DFT results

At the HSE06 level, an Os<sub>In</sub> center in In<sub>0.1429</sub>Ga<sub>0.1429</sub>Zn<sub>0.1429</sub>O<sub>0.5714</sub> glass (remark: this method failed its lab check; a learned potential made the glass) shows a SD of the (+3/+2) level above E<sub>V</sub> over sites of 0.38 eV and a SD of the (+2/+1) level above E<sub>V</sub> over sites of 0.34 eV. At the HSE06 level, Pt on In's site in amorphous In2O3 (remark: this method failed its lab check; a learned potential made the glass; often metastable) shows a SD of the (+1/0) level above E<sub>V</sub> over sites of 0.32 eV, a SD of the (0/-1) level above E<sub>V</sub> over sites of 0.43 eV and a SD of the (+1/-1) level above E<sub>V</sub> over sites of 0.20 eV. According to HSE06, Bi at the Al position in Al–O glass (40 at.% Al and 60 at.% O) (remark: this method failed its lab check; a learned potential made the glass) has a SD of the (+1/0) level above E<sub>V</sub> over sites of 0.60 eV and a SD of the (0/-1) level above E<sub>V</sub> over sites of 0.43 eV. At the HSE06 level, a Ce<sub>Si</sub> center in Si–N glass (42.9 at.% Si and 57.1 at.% N) (remark: this method failed its lab check in oxides; a learned potential made the glass) shows a SD of the (0/-1) level above E<sub>V</sub> over sites of 0.71 eV. According to HSE06, a H<sub>O</sub> center in Nb<sub>0.2857</sub>O<sub>0.7143</sub> glass (remark: this method failed its lab check; a learned potential made the glass) has a SD of the (+1/0) level above E<sub>V</sub> over sites of 0.25 eV and a SD of the (0/-1) level above E<sub>V</sub> over sites of 0.17 eV. According to HSE06, a Vac<sub>O</sub> center in Zn<sub>0.2</sub>Sn<sub>0.2</sub>O<sub>0.6</sub> glass (remark: this method failed its lab check; a learned potential made the glass) has a SD of the (+1/0) level above E<sub>V</sub> over sites of 0.15 eV and a SD of the (+2/0) level above E<sub>V</sub> over sites of 0.31 eV.